Simulation summary

1. CaLaON [P4/mmm]: r2SCAN 11 component of the elastic stiffness tensor in Voigt notation 213 GPa, 12 component of the elastic stiffness tensor in Voigt notation 74.0 GPa, 13 component of the elastic stiffness tensor in Voigt notation 71.2 GPa, 33 component of the elastic stiffness tensor in Voigt notation 234 GPa, 44 component of the elastic stiffness tensor in Voigt notation 75.3 GPa, 66 component of the elastic stiffness tensor in Voigt notation 63.5 GPa
2. Hf₂Mn₂Si₂C [C2/m]: r2SCAN volume per atom 14 Å^3/atom
3. Al₂TeS₂ [I4₁md], (101) surface: r2SCAN+rVV10 (remark: may be polar) surface formation energy 0.9 J/m²
4. Mn5Si0.75Ge2.25 [P63/mcm], random alloy: r2SCAN ΔE_mix 4.6 meV/atom, enthalpic interaction parameter 0.065 eV per shared site, total spin moment per atom 1.86 μ_B/atom, mass per unit volume 7.00 g/cm³, volume in excess of the Vegard's law prediction -0.2 %